{"compound": "Ti2Sn", "space_group": "I4/mmm, No. 139", "method": "r2SCAN", "sizes of spin moments (with spin-orbit coupling, Ti) [μB]": 0.58}
{"compound": "K2Os3NbO12", "space_group": "C2, No. 5", "method": "r2SCAN", "mean Bader charge (K) [e]": 0.92, "mean Bader charge (Os) [e]": 2.57, "mean Bader charge (Nb) [e]": 2.85, "mean Bader charge (O) [e]": -1.03}